Computed values

crystal, space group, case, method, remark, maximum directional κ_L at room temperature from the r2SCAN+U phonon Boltzmann transport equation [W/mK], "κ_l,avg (300 K, isotopically pure, BTE, r²SCAN+U) [W/mK]", "κ_L along a at room temperature (BTE, r2SCAN+U) [W/mK]", "κ_lat,b (300 K, BTE, r²SCAN+U) [W/mK]", "κ_L along c at room temperature (r2SCAN+U, phonon BTE) [W/mK]"
WMo(BO3)2, R-3, "temperature: 300, grain: 20", r2SCAN+U, without scattering by spins, 31.89, 30.84, 31.89, 31.89, 25.39